DFT results

Calculations on AlTaS4 in Cmmm with SevenNet-0 (machine-learned potential) yield a cell volume (Z = 2) of 238.8 Å³.
With SevenNet-0 (machine-learned potential), we obtain for YZnAl4 in F-43m a volume of the conventional unit cell (24 atoms) of 458.6 Å³.
With r²SCAN+D4, we obtain for LaB4 in P4/mbm a unit cell volume of 222.4 Å³ and a number of formula units Z of 4.
Calculations on Co₄Ag₃ in R-3m with EAM (force field) yield a volume of the conventional unit cell (hexagonal axes) of 291.5 Å³ and a number of formula units Z of 3.
Calculations on K₅AgO₂S in P4/mmm with optB86b-vdW yield a cell volume of 245.8 Å³ and a number of atoms in the cell of 9.
Calculations on Cu₅Sn₄ in I4/mmm with PET-MAD-S 1.6 (machine-learned potential) yield a volume of the unit cell of 315.0 Å³ and a number of formula units Z of 2.
With PET-OMat-S (machine-learned potential), we obtain for NaBiS2 in R-3m a volume of the conventional unit cell (hexagonal axes, Z = 3) of 292.9 Å³.
Calculations on Y₂VPO₈ in I-4m2 with DFT (r2SCAN) yield a conventional cell volume (24 atoms) of 304.1 Å³.
With DFT (r2SCAN), we obtain for HgAl₄ in Cmcm a unit cell volume of 1435 Å³ and a number of formula units Z of 16.
With hybrid DFT (HSE06), we obtain for RbHgF₃ in P6₃cm a cell volume V of 645.0 Å³, a number of formula units Z of 6 and a volume per atom of 21.50 Å³.
With DFT (r2SCAN), we obtain for Ti₇WAl₂₄ in P4/mmm a volume of the unit cell of 496.0 Å³ and a number of formula units Z of 1.
Calculations on ReMoWO₉ in P3m1 with DFT (LDA) yield a volume of the unit cell (Z = 1) of 160.7 Å³.
With DFT-PBEsol, we obtain for B2 PtHf in Pm-3m a unit cell volume of 35.77 Å³ and a number of atoms in the cell of 2.
Calculations on Hf₂Be₂In in P4/mbm with DFT (r2SCAN) yield a cell volume V of 161.1 Å³ and a number of atoms in the cell of 10.
With DFT (r2SCAN), we obtain for Bi₂CuTaO₆ in P2₁/c a unit cell volume (Z = 2) of 279.2 Å³.
With DFT (r2SCAN), we obtain for Cr₂Ni₉Ir in P-1 a volume of the unit cell (Z = 1) of 134.8 Å³ and a volume per atom of 11.23 Å³.
With DFT (r2SCAN), we obtain for TiMo₅ in Cmmm a unit-cell volume (12 atoms) of 187.2 Å³.
Calculations on Mg₈S₃Se₅ in R3m with DFT-PBEsol yield a volume of the conventional unit cell (hexagonal axes) of 1188 Å³ and a number of formula units Z of 3.
With DFT-PBE, we obtain for RuPtNiSi₆ in P3m1 a unit cell volume (9 atoms) of 134.9 Å³.
With DFT (r2SCAN), we obtain for CeNdN₂ in R-3m a unit cell volume (hexagonal axes) of 199.7 Å³ and a number of atoms in the cell of 12.
Calculations on SiO₂ in C2/m with DFT-PBEsol yield a unit cell volume of 148.3 Å³ and a number of atoms in the cell of 18.
With PET-OMat-S (machine-learned potential), we obtain for β-MoO₃ a conventional cell volume (Z = 4) of 225.1 Å³ and a volume per atom of 14.07 Å³.
With MACE-MPA-0 (machine-learned potential), we obtain for Cu2CdSiO4 in Ama2 a unit cell volume of 403.0 Å³ and a number of formula units Z of 4.
Calculations on AuTiS₂ in P-6m2 with DFT-PBE yield a volume of the conventional unit cell of 76.68 Å³ and a number of formula units Z of 1.